Task: estimate the DFT (PBEsol) result for AuCu3-type In3Sc (space group Pm-3m).
Answer: bulk modulus K 65 GPa

Q: What does r²SCAN+U give for AlBCoO4 (space group Imma)?
A: The volumetric mass density is 4.77 g/cm3 and the decomposition energy (negative if stable) is 292 meV per atom.

Task: estimate the DFT (r2SCAN) result for Re5CoAl3 (space group Fmm2).
Answer: volumetric mass density 14.41 g/cm3, decomposition energy (negative if stable) 73 meV per atom, cohesive energy (E_coh) 6.16 eV atom⁻¹ and DOS(E_F) 0.25 per eV per atom

Q: What does DFT (PBEsol) give for KHCO3 (space group P1)?
A: The volumetric mass density is 2.13 g/cm3.